[r²SCAN+U] monoclinic K2Pu2O7 [P21/m]: magnetization = 0.26 T
[r2SCAN] hexagonal Sc4MgC2S [P-6m2]: magnetization = 0.059 T, DOS spin polarization at EF = 0.0 %
[r2SCAN] orthorhombic Ti2Fe3Si4 [Cmce]: magnetization = 0.40 T, DOS spin polarization at EF = -18 %
[r2SCAN] Ti6PdPt [Pm-3]: magnetization = 0.091 T, DOS spin polarization at EF = 1 %